r2SCAN+rVV10 gives the (110) surface of K2Te (Fm-3m) (ending in K2Te over K2Te) an E − E_VBM of occupied surface states of 0.42 eV and an average surface stress (f_xx + f_yy)/2 (positive in tension) of 0.0 N/m.
DFT-r2SCAN predicts that Sr2MgPd4Ge3 (P-4m2) has a density of states at the Fermi level of 0.52 per eV per atom.
DFT-PBEsol gives PtAgCu₃ (R3m) (at the lattice parameters of NiAgCu₃) a min. optical phonon freq. at Γ (imag. as negative) of 57.42 cm-1.
r2SCAN+rVV10 shifted to the HSE06 gap predicts that KCdNpCl₆ (P3̄1c) has a static index of refraction (electronic only) of 1.70, an electronic contribution to the dielectric constant of 2.88, a refractive index n (λ = 589 nm) of 1.73, a long-wavelength refractive-index anisotropy of 0.050, a birefringence at 589 nm of 0.061 and an Abbe number (ν_d) of 33.
r2SCAN+rVV10 gives In₇Se₁₀ (R32) an average QTAIM atomic volume of In of 20.8 Å³ and an average QTAIM atomic volume of Se of 35.4 Å³.
HSE06+SOC predicts that Ag₂CdGeTe₄ (I4̄) has a σ/τ (undoped, 600 K) of 0.0065 ×10¹⁸ per Ω m s and a σ/τ (undoped, 900 K) of 0.091 ×10¹⁸ per Ω m s.
the RPA on the bulk modulus (on r2SCAN's orbitals) predicts that ThWB₄ (Cmmm) has a B_0 (RPA) of 246 GPa.
DFT-r2SCAN predicts that Ag₂ZrTeO₆ (R3̄) (at a temperature of 300 K) has a median mean free path of heat-carrying phonons of 7.6 nm, a median group velocity of heat-carrying phonons of 2.7 km s⁻¹ and a median heat-carrier lifetime of 3.4 ps.
MS1 predicts that Mo₃Pt₂Cu₃ (R32) has a calculated E_g of 0.0 eV.
DFT-r2SCAN predicts that Ag₂SnF₆ (P2₁/c) has an elastic modulus c44 of 8.0 GPa, an elastic modulus c55 of 7.9 GPa, an elastic modulus c66 of 6.7 GPa, an elastic modulus c15 of 4.8 GPa, an elastic modulus c25 of 3.3 GPa and an elastic modulus c35 of 2.2 GPa.
PET-OMat-S (machine-learned potential) gives Y₂Sc₂Ag₇Hg (P1) a K_0 of 77 GPa.
DFT-HSE06 predicts that germanium incorporated on the antimony sublattice in IrSb₂ (P2₁/c) (at (0.16, 0.64, 0.32) on a 4e lattice site) has an acceptor ionization energy (0/-1) of 0.00 eV and a (0/-1) acceptor level below the conduction band of 0.76 eV.
DFT-r2SCAN gives Hg2Nb2O7 (Fd-3m) a 5d orbital population per Hg atom (occupied states) of 9.9, a mercury 5d band centre (filled states only, valence band top at zero) of -4.58 eV, a 4d orbital population per Nb atom (occupied states) of 2.5, a niobium 4d band centre (filled states only, valence band top at zero) of -3.55 eV, a 2p orbital population per O atom (occupied states) of 4.9 and an oxygen 2p band centre (filled states only, valence band top at zero) of -2.11 eV.
r2SCAN with HSE06 band edges gives nitrogen incorporated on the oxygen sublattice in BaPr₂Sc₂O₇ (P4₂/mnm) (Wyckoff 8j, (x, y, z) = (0.31, 0.31, 0.29), defect E_f minimized over growth conditions) (remark: further charges may be stable) a defect formation enthalpy with the Fermi energy at midgap of 1.42 eV.
DFT-r2SCAN predicts that Ca₂SeH₂ (I4/mmm) (remark: doubtful) has a hole effective mass (harmonic mean over directions) of 0.725 m_e.
DFT-r2SCAN predicts that ruthenium dissolved at low concentration in BaIr₂Al₉ (P6/mmm) (remark: it replaces Ir; with a chemical potential of -3.04 eV for the replaced atom) has an impurity solution energy relative to its pure element of -2.27 eV.